Computed values

## Pb2Sn2S2TeSe (space group C2/m, No. 12)
PET-OMat-S (machine-learned potential) results
shear modulus (Hill average): 18.58 GPa
Young's modulus (Hill average): 46.39 GPa
highest zone-centre vibration of the computed cell: 210.6 cm⁻¹
Poisson's ratio (Hill average): 0.248
longitudinal speed of sound in a polycrystal: 2.891 km/s
transverse speed of sound in a polycrystal: 1.673 km/s

## MgAl2O4(100) on Ga2AsP(001) [zincblende (100)], lattice match 4
r2SCAN+rVV10 results
shortest distance across: 1.90 Å

## amorphous Al3O3N, interstitial H, mean over sites
HSE06 results
remark: this method missed its lab check in oxides; a learned potential made the glass; only 3 of 6 sites gave a value
vertical level above valence band (charge 0 to -1): 4.30 eV
vertical level below conduction band (charge 0 to -1): 0.25 eV

## Ba3Rh2In4 (space group C2/m, No. 12)
r2SCAN results
field gradient Vzz (Rh): 5.63 ×10²¹ V/m²
field gradient's asymmetry (Rh): 0.60

## V2Sn (space group I4/mmm, No. 139), +1% (100) biaxial strain
PBEsol results
lowest optical phonon at the zone centre (negative if imaginary): 172.4 cm⁻¹

## NaCl-type scandium(II) oxide
r2SCAN results
shear modulus: 109 GPa
Young's modulus: 276 GPa
Poisson ratio: 0.26
density: 4.61 g/cm³
hydrostatic bulk modulus: 193 GPa
universal anisotropy index: 0.67

## Cs2Ag (space group P-3m1, No. 164), (10-13) surface
r2SCAN+rVV10 results
remark: perhaps lowered by a distortion
surface energy: 0.15 J/m2

## SrAl4 (space group I4/mmm)
r2SCAN results
absorption of a small sphere in water (400 to 700 nm): 8.6 μm²/μm³
absorption of a small sphere in water (700 to 1350 nm): 4.6 μm²/μm³